DFT results

Formula & Space group & Method & Bandwidth (BW) as a photodiode [GHz] & Efficiency-bandwidth product [GHz] & Saturation current density J_sat [A/cm²] & QE at 850 nm [%] \\
\hline
Rb2Ce2S5 & Cmce & a photodiode's simulation (drift-diffusion, with HSE06's gap and carriers and r2SCAN+rVV10's spectrum) & 0.64 & 0.64 & 92.8 & 100 \\